Computed values

Compound	Space group	Method	Result
Ni6Pt	No. 12	r2SCAN meta-GGA	worst-axis resistivity scaling figure of merit ρ0 × λ 7.73 ×10⁻¹⁶ Ω m²; current spin polarisation P 41 %
Sr2ScIrO6	C2/m	r2SCAN meta-GGA	worst-axis resistivity scaling figure of merit ρ0 × λ 33.7 ×10⁻¹⁶ Ω m²; current spin polarisation P -100 %
YZr3C2S2	P3m1	r2SCAN meta-GGA	worst-axis resistivity scaling figure of merit ρ0 × λ 67.2 ×10⁻¹⁶ Ω m²
La2RhCuZn4	No. 38	r2SCAN meta-GGA	worst-axis resistivity scaling figure of merit ρ0 × λ 27.7 ×10⁻¹⁶ Ω m²
MgPdGa6	No. 12	r2SCAN meta-GGA	worst-axis resistivity scaling figure of merit ρ0 × λ 13.5 ×10⁻¹⁶ Ω m²
BaPd4As3	P4/mmm	r2SCAN meta-GGA	worst-axis resistivity scaling figure of merit ρ0 × λ 67.7 ×10⁻¹⁶ Ω m²
WAl5	No. 167	r2SCAN meta-GGA	worst-axis resistivity scaling figure of merit ρ0 × λ 22.6 ×10⁻¹⁶ Ω m²
Sc2SnGe	No. 11	r2SCAN meta-GGA	worst-axis resistivity scaling figure of merit ρ0 × λ 56.8 ×10⁻¹⁶ Ω m²